Crystal  Symmetry  Functional  Shear modulus [GPa]  Young's modulus [GPa]  Poisson ratio  Density [g/cm³]  Hydrostatic bulk modulus [GPa]  Universal anisotropy index
Li2MgIn  Fm-3m  r2SCAN  24.4  58.8  0.21  3.42  33.3  3.7